Ni3C (R-3c) by r2SCAN → volume of the unit cell (hexagonal axes) 230.9 Å³, number of formula units Z 6
monoclinic Bi2O3 by r2SCAN → cell volume 334.0 Å³, number of formula units Z 4